Computed values

r²SCAN+rVV10 gives C14H16MnN2O6 (P21/c) a slope of Eg versus pressure of -98.7 meV/GPa, a calculated V(dE_g/dV) of 1.62 eV, a calculated direct-gap volume deformation potential aV of 1.25 eV, a d ln M/d ln V of -0.02 and a bulk modulus (K) of 16.4 GPa.
r²SCAN+U predicts that orthorhombic W₂VCrO₈ (Cmmm, orthorhombic) has a slope of Eg versus pressure of -13.8 meV/GPa, a calculated V(dE_g/dV) of 3.32 eV, a calculated direct-gap volume deformation potential aV of 3.33 eV, a d ln M/d ln V of 0.20 and a bulk modulus (K) of 240 GPa.